Calculated properties

Task: estimate the GLLB-SC result for Hf₂GeO₆ in #88.
Answer: electronic band gap (DFT, GLLB-SC) 7.17 eV